First-principles data

| crystal | symmetry | case | functional | result |
|---|---|---|---|---|
| triclinic Hf2GeSiO8 | P-1, triclinic | Ag at an interstitial site | the study of a defect (r2SCAN, against HSE06's band edges) | defect formation energy at mid-gap under the most favorable growth conditions 6.96 eV; interstitial incorporation energy of silver from its elemental phase, with the Fermi level at the centre of the band gap 6.96 eV |
| monoclinic GaAl3O6 | P2_1, monoclinic | F at an interstitial site | the study of a defect (r2SCAN, against HSE06's band edges) | defect formation energy at mid-gap under the most favorable growth conditions 5.09 eV; interstitial incorporation energy of fluorine from its elemental phase, with the Fermi level at the centre of the band gap 2.13 eV |
| cubic MoSeCl | F-43m, cubic | H at an interstitial site | the study of a defect (r2SCAN+rVV10, against HSE06's band edges) | defect formation energy at mid-gap under the most favorable growth conditions 2.12 eV |
| orthorhombic copper zinc silicon selenide | Pmn2_1, orthorhombic | H at an interstitial site | the study of a defect (r2SCAN, against HSE06's band edges) | defect formation energy at mid-gap under the most favorable growth conditions 1.77 eV |